compound & space group & case & method & remark & result \\
\hline
CsCl-type osmium monosilicide & - & Ru replacing Os, 1 in 16 & r2SCAN meta-GGA & - & ΔE$_{sub}$ -0.59 eV \\
zircon-type hafnium silicate & - & +2% biaxial strain in the (110) plane, other dimensions held & SevenNet-l3i5 (machine-learned potential) & - & min. optical phonon freq. at Γ (imag. as negative) 124.0 cm^-1 \\
tetragonal Co$_3$Fe$_2$Mn & P4/mmm & (1 0 3)-oriented surface & r2SCAN meta-GGA & - & E$_{vac}$ − E$_F$ 4.69 eV \\
Pd6B & C2/c & - & r2SCAN meta-GGA & - & bandwidth of hyperbolic dispersion 0.00 eV; average interband dielectric loss factor ε″ over the 800–2500 nm band 36 \\
monoclinic V$_3$SeCl$_7$ & Cm & - & r2SCAN+U+rVV10 & - & N$_v$ at 300 K 3.1e+20 cm^-3; valence-band separation E$_{v1}$ − E$_{v2}$ within the VBM spin channel 0.00 eV \\
tetragonal Ir$_2$La$_5$Sb & I4/mcm & - & r2SCAN meta-GGA & - & average atomic basin volume of lanthanum from Bader analysis 25.5 Å³; average atomic basin volume of iridium from Bader analysis 31.7 Å³; average atomic basin volume of antimony from Bader analysis 42.5 Å³ \\
Rb2NaAl6F21 & C2 & Ba on Rb's site & r2SCAN with HSE06 band edges & further charges may be stable; By its imaginary polar vibration the perfect crystal would distort at 0 K, and these numbers are for the undistorted form & ZPL energy for hole capture by the 0 charge state 8.31 eV; lattice relaxation energy for hole capture by the 0 charge state 1.17 eV; mean energy of the phonons coupled to hole capture by a centre of charge 0 49 meV; lower bound on the electron–phonon coupling strength (Huang–Rhys S) for hole capture at defect charge 0 24.0; classical barrier height E$_b$ for nonradiative h⁺ capture at q = 0 10.93 eV; luminescence peak if a centre of charge 0 captures a hole radiatively 7.14 eV \\
monoclinic Cs$_6$H$_3$IBr$_2$ & C2/m & - & r2SCAN+rVV10 shifted to the HSE06 gap & - & threshold energy for direct absorption of 1 per micrometer 4.19 eV; calculated excess of the optical onset over the energy gap 0.17 eV; threshold energy for direct absorption of 10 per micrometer 4.56 eV; α$_{direct}$ at λ = 589 nm 0.00 per μm; ideal solar cell efficiency for a 0.5 μm thick absorber with direct absorption only 0.0 % \\
rhombohedral WBi$_6$O$_{12}$ & R$\bar{3}$ & - & r2SCAN meta-GGA & - & electron effective mass m* 0.85 m0 \\
monoclinic BiSnY$_4$Se$_2$ & P2/m & - & r2SCAN+rVV10 & - & g(E$_F$) 0.26 per eV per atom \\
rhombohedral Ge$_5$Si$_3$ & R3m & +2.4% uniaxial strain along [11-20] & HSE06 hybrid DFT & - & calculated E$_g$^dir 1.034 eV; strain energy per atom 5.808 meV/atom; uniaxial stress (+ tensile, − compressive) 3.517 GPa \\
rhombohedral Mg$_2$Ba$_2$Sb$_2$Te & R$\bar{3}$m & - & HSE06 hybrid DFT & - & calculated smallest direct gap 2.18 eV; calculated energy gap including spin-orbit interaction 1.29 eV \\